Computed values

formula & space group & functional & average QTAIM atomic volume of Ba [Å3] \\
\hline
Ba & #63 & r2SCAN & 66.1 \\